TiPdNiAl in F-43m; M06-SX; unit cell volume (16 atoms): 220.4 Å³; volume per atom: 13.78 Å³
ZrGeSb in P4/nmm; PET-MAD-S 1.6 (machine-learned potential); cell volume (6 atoms): 127.4 Å³; volume per atom: 21.24 Å³
VW7 in P4/mmm; r2SCAN; unit cell volume (8 atoms): 124.4 Å³; volume per atom: 15.55 Å³
KAgSe2 in Imma; r²SCAN+rVV10; cell volume: 407.0 Å³; number of atoms in the cell: 16
BiAs6 in C2/m; PBEsol; conventional cell volume (14 atoms): 299.4 Å³
MgPuN2 in C2/m; r2SCAN; unit-cell volume: 217.1 Å³; number of formula units Z: 4
Ag2HgSnTe4 in Fmm2; OFR2; volume of the unit cell (Z = 4): 1057 Å³
Cd3SeTe2 in P-3m1; PBEsol; cell volume V (Z = 2): 305.2 Å³